DFT results

DFT-LDA predicts that LaFAt2 (R3m, #160) has a calculated bandgap energy of 1.97 eV. DFT-LDA gives BiInO3 (bismuth indium oxide) (Pna21, #33) a calculated bandgap energy of 2.83 eV. HSE06 hybrid DFT predicts that half-Heusler YAuSn has a calculated bandgap energy of 0.19 eV. r2SCAN+rVV10 gives AgScSnTe3 (Cmcm) a calculated bandgap energy of 0.18 eV. r2SCAN meta-GGA predicts that the Sc-Zr-Ag compound ScZr2Ag6 (R-3m, #166) has a calculated bandgap energy of 0.00 eV. r2SCAN+rVV10 gives BiFeInTe4 (bismuth iron indium telluride) (P4/nmm, #129) a calculated bandgap energy of 0.00 eV. r2SCAN+rVV10 gives C14H14CdCl2N2O4 (P-1, #2) a calculated bandgap energy of 3.13 eV. HSE06 hybrid DFT gives the Hf-Co-Pd compound HfCo4Pd (F-43m, #216) a calculated bandgap energy of 0.00 eV. HSE06 hybrid DFT predicts that Ta2WMoO11 (tantalum tungsten molybdenum oxide) (R3m, #160) has a calculated bandgap energy of 4.17 eV. SCAN gives Ti3Co3Ge2Si (P-62m) (-3% uniaxial strain along [11-20]) a calculated bandgap energy of 0.00 eV. r2SCAN+U+rVV10 predicts that Hg2MnCl6 (mercury manganese chloride) (C2/m, #12) has a calculated bandgap energy of 2.27 eV. HSEsol gives the Sr-Sn compound SrSn2 (I41/amd, #141) a calculated bandgap energy of 0.00 eV. HSE06 hybrid DFT gives La7Y5Nb4O28 (lanthanum yttrium niobium oxide) (Pm, #6) a calculated bandgap energy of 4.47 eV. HSE06 hybrid DFT predicts that NbHfB2 (niobium hafnium boride) (Amm2, #38) has a calculated bandgap energy of 0.00 eV. DFT-LDA predicts that In4P2AsSb (P3m1) (at 1 GPa) has a calculated bandgap energy of 0.00 eV. HSE06 hybrid DFT gives the Nb-V-Cr compound NbVCr4 (F-43m, #216) (1/1 SL) a calculated bandgap energy of 0.00 eV.